First-principles data

According to r²SCAN, GaAl3As4 (P-43m, cubic) has a cell volume V of 182.7 Å³ and a number of formula units Z of 1. According to LDA, half-Heusler CdLiSb has a unit cell volume (12 atoms) of 276.9 Å³. At the GGA-PBE level, AlNbO4 (aluminium niobate) (Pmn2_1, orthorhombic) shows a volume of the unit cell (Z = 2) of 161.6 Å³ and a volume per atom of 13.47 Å³. According to r²SCAN, Cs2RbPF6 (Fm-3m) has a unit cell volume of 806.4 Å³ and a number of atoms in the cell of 40. According to vdW-DF-cx, NdB6 (neodymium hexaboride) (Pm-3m, cubic) has a volume of the unit cell of 70.28 Å³ and a number of formula units Z of 1. According to HSEsol, Zn2SiSe4 (I-42m, tetragonal) has a cell volume V (14 atoms) of 327.2 Å³. According to r²SCAN, Y4O5 (P-1, triclinic) has a cell volume V of 1205 Å³, a number of atoms in the cell of 72 and a volume per atom of 16.73 Å³. At the r2SCAN+rVV10 level, Ni11Ge3Se2 (I4/mmm, tetragonal) shows a unit-cell volume (32 atoms) of 404.8 Å³. According to vdW-DF-cx, MoV3Ti2N6 (P3m1, trigonal) has a cell volume V (12 atoms) of 109.4 Å³ and a volume per atom of 9.117 Å³. According to r²SCAN, Zn2Mg2SiN4 (P-1, triclinic) has a unit cell volume of 402.8 Å³ and a number of formula units Z of 4. According to EAM (force field), Cu6Au5Ni (Cmmm, orthorhombic) has a unit cell volume (Z = 2) of 335.6 Å³. According to GGA-PBEsol, fluorite thorium oxide has a cell volume (12 atoms) of 172.0 Å³.